We ran HSE06 on PdY2BaO5 (space group P4/mbm) and found that its calculated band gap is 3.90 eV.